[r²SCAN] Cr3Mn3B8 (Pmm2): net magnetization = 0.60 μB per atom